DFT results

CoMgAg2F6 (P2_1/c) by r2SCAN+U => magnetic moment 0.00 Bohr magnetons per atom
Ni4BaAs2 (Cmmm) by r2SCAN => magnetic moment 0.00 Bohr magnetons per atom
CrSCl, sheet, two layers, turned 180°, Cl over Cr by rVV10 => magnetic moment 1.00 Bohr magnetons per atom
Al6Mn6Zr (Imm2) by r2SCAN => magnetic moment 0.00 Bohr magnetons per atom